{"compound": "Be1 Hg1 S2", "space_group": "No. 122", "method": "HSE06", "calculated minimum direct energy gap [eV]": 2.536}
{"compound": "Ge4 S2 Se1 Te1", "space_group": "No. 8", "system": "at 1.5 GPa", "method": "HSE06", "calculated minimum direct energy gap [eV]": 0.435}